Calculated properties

compound  symmetry  method  result
trigonal SrAl2Ge2  No. 164  DFT (PBEsol)  volume of the unit cell 114.2 Å³; number of formula units Z 1; volume per atom 22.85 Å³
rhombohedral PbTiO3  No. 167  DFT (r2SCAN)  volume of the unit cell (hexagonal axes, Z = 6) 365.4 Å³; volume per atom 12.18 Å³
orthorhombic YFe2C2  No. 70  DFT (PBE)  cell volume (40 atoms) 448.8 Å³; volume per atom 11.22 Å³
orthorhombic Sn5GeC4  No. 44  PET-MAD-S 1.6 (machine-learned potential)  unit-cell volume 357.5 Å³; number of formula units Z 2; volume per atom 17.88 Å³
tetragonal BeNH  No. 129  r2SCAN+rVV10  unit cell volume 42.42 Å³; number of formula units Z 2
trigonal B4N3P  No. 156  DFT-LDA  volume of the unit cell 56.06 Å³; number of formula units Z 1
triclinic Ca2Zn(PO4)2  No. 2  DFT (r2SCAN)  cell volume (Z = 1) 168.5 Å³
tetragonal Bi2O2Se  No. 139  optB88-vdW  unit cell volume 190.2 Å³; number of atoms in the cell 10; volume per atom 19.02 Å³
Sr3Ca3CoCu2Al3  Cm  hybrid DFT (HSE06)  volume of the unit cell 752.5 Å³; number of formula units Z 2
orthorhombic KMnAlF6  No. 62  r2SCAN+U  conventional cell volume 482.4 Å³; number of formula units Z 4
monoclinic CdSc2S4  No. 5  DFT-LDA  conventional cell volume 343.0 Å³; number of formula units Z 2
orthorhombic Al5As3Sb2  No. 44  PET-MAD-S 1.6 (machine-learned potential)  volume of the unit cell (20 atoms) 508.3 Å³
tetragonal InB4P4Sb  No. 82  DFT-LDA  volume of the unit cell 289.5 Å³; number of formula units Z 2
orthorhombic SnMoO5  No. 26  DFT (r2SCAN)  unit cell volume (14 atoms) 223.3 Å³; volume per atom 15.95 Å³
Th2S3-type Ti2O3  -  hybrid DFT (HSE06)  volume of the unit cell (20 atoms) 177.8 Å³
triclinic HgTlAlSeTe3  No. 1  mBEEF  conventional cell volume 236.1 Å³; number of atoms in the cell 7